Simulation summary

Y6C2O2N (C2/m) was studied in DFT (r2SCAN), where its unit-cell volume (22 atoms) equals 368.3 Å³.
Within rVV10, tetragonal BaCaPb (P4/nmm, #129) is found to have a unit-cell volume of 241.2 Å³, a number of atoms in the cell of 6 and a volume per atom of 40.20 Å³.
Within r2SCAN0, FeOCl (Pmmn) is found to have a unit-cell volume (6 atoms) of 101.7 Å³ and a volume per atom of 16.95 Å³.
tetragonal Mo<sub>4</sub>Zr (I4/m, #87) was studied in DFT-PBEsol, where its unit-cell volume equals 163.0 Å³, its number of formula units Z equals 2 and its volume per atom equals 16.30 Å³.